According to r2SCAN, Sr2ZnRhO6 (P21/c) has a lattice vibrational entropy at 50 K of 18 J/(mol K), a lattice vibrational entropy at 100 K of 67 J/(mol K), a lattice vibrational entropy at 200 K of 162 J/(mol K), a lattice vibrational entropy at 298 K of 238 J/(mol K), a lattice vibrational entropy at 600 K of 395 J/(mol K) and a lattice vibrational entropy at 1000 K of 518 J/(mol K).

According to r2SCAN, La3Pt4 (R-3, no. 148) has a lattice vibrational entropy at 50 K of 79.8 J/(mol K), a lattice vibrational entropy at 100 K of 174.3 J/(mol K), a lattice vibrational entropy at 200 K of 287.7 J/(mol K), a lattice vibrational entropy at 298 K of 356.3 J/(mol K), a lattice vibrational entropy at 600 K of 477.4 J/(mol K) and a lattice vibrational entropy at 1000 K of 566.3 J/(mol K).

According to r2SCAN, SrZnOTe (P63mc, no. 186) has a lattice vibrational entropy at 50 K of 18.4 J/(mol K), a lattice vibrational entropy at 100 K of 52.0 J/(mol K), a lattice vibrational entropy at 200 K of 103.2 J/(mol K), a lattice vibrational entropy at 298 K of 138.4 J/(mol K), a lattice vibrational entropy at 600 K of 204.8 J/(mol K) and a lattice vibrational entropy at 1000 K of 255.2 J/(mol K).

At the r2SCAN+U level, MnP2O7 (P21, no. 4) shows a lattice vibrational entropy at 50 K of 6 J/(mol K), a lattice vibrational entropy at 100 K of 28 J/(mol K), a lattice vibrational entropy at 200 K of 83 J/(mol K), a lattice vibrational entropy at 298 K of 136 J/(mol K), a lattice vibrational entropy at 600 K of 265 J/(mol K) and a lattice vibrational entropy at 1000 K of 379 J/(mol K).

According to r2SCAN, Zr3Ni4Bi2Sb2 (I-42m, no. 121) has a lattice vibrational entropy at 50 K of 34 J/(mol K), a lattice vibrational entropy at 100 K of 121 J/(mol K), a lattice vibrational entropy at 200 K of 268 J/(mol K), a lattice vibrational entropy at 298 K of 370 J/(mol K), a lattice vibrational entropy at 600 K of 556 J/(mol K) and a lattice vibrational entropy at 1000 K of 694 J/(mol K).

According to r2SCAN, Cu2InAlSe2S2 (P1, no. 1) has a lattice vibrational entropy at 50 K of 35.2 J/(mol K), a lattice vibrational entropy at 100 K of 96.0 J/(mol K), a lattice vibrational entropy at 200 K of 195.2 J/(mol K), a lattice vibrational entropy at 298 K of 265.6 J/(mol K), a lattice vibrational entropy at 600 K of 398.4 J/(mol K) and a lattice vibrational entropy at 1000 K of 499.2 J/(mol K).

According to r2SCAN+rVV10, Sc2S3-type lutetium(III) selenide (Lu2Se3) has a lattice vibrational entropy at 50 K of 27.0 J/(mol K), a lattice vibrational entropy at 100 K of 76.5 J/(mol K), a lattice vibrational entropy at 200 K of 150.0 J/(mol K), a lattice vibrational entropy at 298 K of 197.0 J/(mol K), a lattice vibrational entropy at 600 K of 282.5 J/(mol K) and a lattice vibrational entropy at 1000 K of 346.0 J/(mol K).

At the r2SCAN level, Heusler LuPd2In (Fm-3m) shows a lattice vibrational entropy at 50 K of 30.0 J/(mol K), a lattice vibrational entropy at 100 K of 78.0 J/(mol K), a lattice vibrational entropy at 200 K of 140.4 J/(mol K), a lattice vibrational entropy at 298 K of 179.2 J/(mol K), a lattice vibrational entropy at 600 K of 248.0 J/(mol K) and a lattice vibrational entropy at 1000 K of 298.8 J/(mol K).

According to r2SCAN+rVV10, YCu2ScTe4 (P2/m) has a lattice vibrational entropy at 50 K of 53.6 J/(mol K), a lattice vibrational entropy at 100 K of 138.4 J/(mol K), a lattice vibrational entropy at 200 K of 257.6 J/(mol K), a lattice vibrational entropy at 298 K of 332.8 J/(mol K), a lattice vibrational entropy at 600 K of 470.4 J/(mol K) and a lattice vibrational entropy at 1000 K of 571.2 J/(mol K).

According to r2SCAN+rVV10, BiMnSe2Br (Pnma, no. 62) has a lattice vibrational entropy at 50 K of 38.0 J/(mol K), a lattice vibrational entropy at 100 K of 92.5 J/(mol K), a lattice vibrational entropy at 200 K of 168.0 J/(mol K), a lattice vibrational entropy at 298 K of 215.5 J/(mol K), a lattice vibrational entropy at 600 K of 301.0 J/(mol K) and a lattice vibrational entropy at 1000 K of 364.5 J/(mol K).

According to r2SCAN, Mn4Al11 (P-1, no. 2) has a lattice vibrational entropy at 50 K of 12 J/(mol K), a lattice vibrational entropy at 100 K of 70 J/(mol K), a lattice vibrational entropy at 200 K of 220 J/(mol K), a lattice vibrational entropy at 298 K of 342 J/(mol K), a lattice vibrational entropy at 600 K of 584 J/(mol K) and a lattice vibrational entropy at 1000 K of 771 J/(mol K).

According to r2SCAN+rVV10, Ca(N2H4)2(BH4)2 (C2/m) has a lattice vibrational entropy at 50 K of 21 J/(mol K), a lattice vibrational entropy at 100 K of 69 J/(mol K), a lattice vibrational entropy at 200 K of 166 J/(mol K), a lattice vibrational entropy at 298 K of 246 J/(mol K), a lattice vibrational entropy at 600 K of 442 J/(mol K) and a lattice vibrational entropy at 1000 K of 637 J/(mol K).